Simulation summary

Compound; Space group; Functional; Film extinction coefficient at 248 nm; Film n at 248 nm
TaNiB2; Pnma; r²SCAN, with independent particles; 2.22; 2.41
tetragonal Ba4 Nb4 O24 Pb2 Sn1 Ti4; P-42m, tetragonal; r²SCAN, with independent particles; 1.60; 2.79
monoclinic C3 Nb2 Ti1; C2/m, monoclinic; r²SCAN+rVV10, with independent particles; 2.34; 2.45
cubic Ge1 V7; Pm-3, cubic; r²SCAN, with independent particles; 3.19; 1.80
monoclinic Lu1 O4 W1; P2/c, monoclinic; r²SCAN+U with the gap of HSE06, with independent particles; 0.57; 2.70